Simulation summary

Within GGA-PBEsol, In$_8$As$_5$Sb$_3$ in #160 (remark: metallic, and in good metals electrons carry most of the heat; the lattice part leaves out scattering by electrons, so may be too high) is found to have a lowest optical phonon frequency at Γ (imaginary shown as negative) of 19.39 cm^-1, a κ$_l$,avg (300 K) of 7.966 W/m·K, a lattice thermal conductivity perpendicular to the c axis at 300 K of 8.494 W/m·K, a c-axis lattice thermal conductivity at 300 K of 6.910 W/m·K and a lattice thermal conductivity (κ$_{xx}$ + κ$_{yy}$ + κ$_{zz}$)/3 at 300 K with one isotope per element of 7.986 W/m·K. Within r²SCAN+rVV10, a (110) slab of InRbS$_2$ in #15 (In termination above 2 S and S, from the bulk band edges) is found to have a surface IP of 5.66 eV. Within dielectric-dependent PBE0, the 4H-SiC/a-Ba$_2$La$_2$O$_5$ interface (remark: a learned potential made the glass) is found to have a calculated forbidden gap width of the dielectric of 4.25 eV. Within DD-RSH-CAM, a vacancy on the O sublattice in cristobalite-type boron arsenate is found to have a (+/2+) thermodynamic transition level above the valence band edge of 3.88 eV, a (+/2+) thermodynamic transition level below the conduction band edge of 5.65 eV, a (0/+) thermodynamic transition level above the valence band edge of 3.97 eV and a (0/+) thermodynamic transition level below the conduction band edge of 5.57 eV. Pa$_2$AsON in #156 was studied in r²SCAN, where its Pa 6d projected DOS at the Fermi level (states/eV per Pa atom) equals 0.092, its Pa 5f projected DOS at the Fermi level (states/eV per Pa atom) equals 0.45, its As 4s projected DOS at the Fermi level (states/eV per As atom) equals 0.00, its As 4p projected DOS at the Fermi level (states/eV per As atom) equals 0.012, its O 2p projected DOS at the Fermi level (states/eV per O atom) equals 0.008 and its N 2p projected DOS at the Fermi level (states/eV per N atom) equals 0.015. Within GGA-PBEsol, In$_3$AlGa$_2$N$_6$ in #1 is found to have a calculated band gap of 0.62 eV. Within isotropic Eliashberg theory in r²SCAN, Re$_3$W$_5$ in #115 is found to have an isotropic Eliashberg T$_c$ (r2SCAN) of 13.1 K. Ru$_2$Sb$_3$Te in #6 was studied in r²SCAN, where its cell volume per atom equals 22.1 Å³/atom.